First-principles data

Formula; Space group; Theory; Remark; Result; measured
PbTe; Cmcm; HSE06; -; calculated band gap 1.03 eV; PbTe (Fm-3m): band gap 0.29 eV (bulk)
CaMgGa2; Pnma, No. 62; r²SCAN; -; "colour CIELAB (L*) 77; colour CIELAB (a*) 4; colour CIELAB (b*) -2; colour CIELAB (C*) 4"; -
RbTl2TiCl6; P-1, No. 2; r2SCAN+U+rVV10; -; "energy above hull 29 meV/atom; density 4.20 g/cm³; formation energy with spin-orbit coupling -1.646 eV/atom"; -
Sr2Mg3GaSn4; P-4m2, No. 115; PBEsol; -; volume 27.0 Å³ per atom; -
CsK4I5; Immm, No. 71; r2SCAN+rVV10; -; "highest phonon frequency 140 cm-1; highest longitudinal phonon frequency at gamma 140 cm-1; mean phonon frequency 73 cm-1; Debye temperature of the mean phonon frequency 139 K; widest phonon gap 0 cm-1; zero point energy 13.5 meV/atom"; -
triuranium octoxide; Cmmm, No. 65; r2SCAN+U; -; net magnetic moment 0.00 μB per atom; -
cesium hypophosphite; Pnma, No. 62; r²SCAN; -; "bulk over shear modulus 3.45; longitudinal sound speed 2.34 km/s; transverse sound speed 1.07 km/s; mean sound speed 1.20 km/s; Debye temperature 136 K; minimum lattice thermal conductivity 0.36 W/(m K)"; -
C13H17NO3; P-1, No. 2; r2SCAN+rVV10; -; mean electron effective mass 4.30 electron masses; -
Zr4Pd2In5; P2/m, No. 10; r²SCAN; -; "field gradient Vzz (Pd) 6.44 ×10²¹ V/m²; field gradient's asymmetry (Pd) 0.62; quadrupole coupling size (Pd) 103 MHz; highest NQR line (Pd) 29.0 MHz"; -
NbMoSe4; P-6m2; r2SCAN+rVV10; -; net magnetic moment 0.00 μB per atom; -
RbGdP4O12; P21/c, No. 14; HSE06; -; calculated band gap 7.50 eV; -
Ba3SrTe4; Cmmm, No. 65; r2SCAN and r2SCAN+rVV10; -; highest polar longitudinal frequency 148 cm-1; -
MnPd2Zn3; Pmmm, No. 47; r²SCAN; -; volume 14.1 Å³ per atom; -
La2OSBr2; Pmc21, No. 26; r2SCAN + SOC; -; "valence split off energy 0.27 eV; valence spin splitting 12 meV; valence spin splitting coefficient α 0.24 eV Å; conduction spin splitting 0.00 meV"; -
InOBr on SnSe2; -; r2SCAN+rVV10 with HSE06 band edges; this method failed a lab check: barrier for holes; hole barrier from the lower sheet into the upper 1.45 eV; -
YScIn2N4; P2/m, No. 10; PET-OMAD-S (machine-learned potential); without LO-TO splitting; highest zone-center phonon frequency 591 cm⁻¹; -
silicon disulfide; P21/c, No. 14; r2SCAN+rVV10; -; "energy above hull 0.0 meV/atom; cohesive energy 4.41 eV/atom; density 2.09 g/cm³"; "SiS2 (Ibam): cohesive energy 4.21 eV per atom (heats of formation); SiS2 (orthorhombic, Ibam): density 2.02 g/cm³"
C3H3P7S3; P-1, No. 2; HSE06+D3(BJ); -; formation energy 0.17 eV per atom; -
Fe3Rh2Pd; P4/mmm, No. 123; r²SCAN; -; "magnetisation 1.76 T; spin polarisation at Fermi level -69 %"; -
C4H4CdCl2N6; C2/c, No. 15; r2SCAN+rVV10; -; calculated band gap 4.44 eV; -
AgPb2IBr4; C2/m, No. 12; r2SCAN + SOC; -; "valence spin splitting 0.00 meV; valence spin splitting coefficient α 0.00 eV Å; conduction spin splitting 0.00 meV; conduction spin splitting coefficient α 0.00 eV Å"; -
CsAg3SeS; P3m1, No. 156; r2SCAN+rVV10; -; calculated band gap 2.12 eV; -
MgHg2Se3; Imm2, No. 44; r2SCAN + SOC; The undoped crystal's own electrons and holes change the coefficient by 10 μV/K or more up to 10¹⁸ per cm³ at 600 K and up to 10¹⁹ at 900 K, and the second set's often at heavier doping and lower temperature too. Those values, of which some even have their sign reversed, hang on the gap, and on giving electrons and holes the same relaxation time. r2SCAN usually makes a gap too narrow. HSE06 gives these bands a gap of 0.88 eV; "undoped Seebeck coefficient (300 K) -611 μV/K; undoped Seebeck coefficient (600 K) -306 μV/K; undoped Seebeck coefficient (900 K) -201 μV/K"; -
paracelsian (barium aluminosilicate); -; r²SCAN; -; formation energy -3.28 eV per atom; BaAl2Si2O8 (phase not stated): formation enthalpy -4222.1 kJ/mol (298 K)